Formula & Symmetry & Functional & Result \\
\hline
AuAg5 & P-62m & r²SCAN & cell volume V 104.1 Å³; number of atoms in the cell 6; volume per atom 17.35 Å³ \\
BaLa2Co & R-3m & HSE & cell volume V (hexagonal axes) 457.7 Å³; number of atoms in the cell 12; volume per atom 38.14 Å³ \\
Ca4Rh7Bi6 & Im-3m & r²SCAN & cell volume V (Z = 2) 716.0 Å³ \\
monoclinic Cu$_{2}$GaAlSe$_{2}$S$_{2}$ & #5 & r²SCAN & cell volume V (16 atoms) 320.5 Å³ \\